Computed values

* BaCm(CO₃)₂F (R3̄m, #166): r²SCAN Cm spin moment magnitude (with SOC) 6.23 μB
* Re₂PCl₁₃ (P2₁/m, #11): r2SCAN+rVV10 magnitude of m_s(Re) with SOC 1.31 μB
* CoPt₄Cu₂ (Cmmm, #65): r²SCAN magnitude of m_s(Co) with SOC 2.27 μB, net μ_spin (SOC) 2.88 μB per formula unit
* Tl₃UI₇ (P1, #1): r2SCAN+U magnitude of m_s(U) with SOC 1.97 μB, net μ_spin (SOC) 1.92 μB per formula unit
* Y₃CrPt₁₂ (P4/mmm, #123): r²SCAN magnitude of m_s(Cr) with SOC 3.19 μB
* CuCrTaO₆ (P4₂nm, #102): r2SCAN+U magnitude of m_s(Cu) with SOC 0.97 μB, magnitude of m_s(Cr) with SOC 1.65 μB
* TiRhIrCu (Pmmm, #47): r²SCAN magnitude of m_s(Rh) with SOC 0.13 μB, magnitude of m_s(Ir) with SOC 0.13 μB, net μ_spin (SOC) 0.26 μB per formula unit
* LiAgPuS₃ (P2₁/m, #11): r²SCAN magnitude of m_s(Pu) with SOC 3.85 μB
* TlEuOs₂O₈ (C2/c, #15): r²SCAN magnitude of m_s(Eu) with SOC 6.20 μB, magnitude of m_s(Os) with SOC 0.44 μB
* Hf4Ti2In3 (C2/m): r²SCAN magnitude of m_s(Ti) with SOC 0.69 μB
* K₃Np₂VSe₆ (C2/m, #12): r2SCAN+rVV10 magnitude of m_s(V) with SOC 2.48 μB, net μ_spin (SOC) 2.02 μB per formula unit
* USe2Br2 (P-1): r2SCAN+rVV10 magnitude of m_s(U) with SOC 1.89 μB
* Fe₂Ni₃Pt (C2/m, #12): r²SCAN magnitude of m_s(Fe) with SOC 3.14 μB, magnitude of m_s(Ni) with SOC 0.76 μB, magnitude of m_s(Pt) with SOC 0.36 μB, net μ_spin (SOC) 8.51 μB per formula unit
* Ag₂Ir₃O₈ (C2/m, #12): r²SCAN magnitude of m_s(Ir) with SOC 0.00 μB
* YbAs₂O₆ (P3̄1m, #162): r²SCAN magnitude of m_s(Yb) with SOC 0.08 μB
* SrCoNpO5 (C2/c): r2SCAN+U magnitude of m_s(Co) with SOC 2.45 μB, magnitude of m_s(Np) with SOC 0.98 μB, net μ_spin (SOC) 3.94 μB per formula unit